Computed values

r2SCAN with HSE06 band edges predicts that F on O's site in γ-BiB3O6 [P21/c] (site 4e at 0.23 0.58 0.94) has a PL FWHM (300 K, hole capture, initial charge 0) of 0.69 eV. r2SCAN+rVV10 with HSE06 band edges predicts that the point defect V_{Cd} in tetragonal ordered Mg0.2Cd0.8Te [I-4m2, no. 119] (site 4e at 0 0 0.2) (remark: further charges may be stable) has an emission linewidth at 300 K for electron capture by the -1 charge state of 0.32 eV. r2SCAN+rVV10 with HSE06 band edges gives the point defect Mo_{V} in monoclinic ScVTe2O8 [P21/c, no. 14] a PL FWHM (300 K, hole capture, initial charge 0) of 0.67 eV. r2SCAN with HSE06 band edges gives Sr vacancy in Sr2InTaO6 [I4/m] (remark: The perfect crystal gains by a distortion that a defect or a carrier set off in another calculation, so it is probably unstable at 0 K, and these numbers are for the undistorted form) an emission linewidth at 300 K for electron capture by the -1 charge state of 0.69 eV.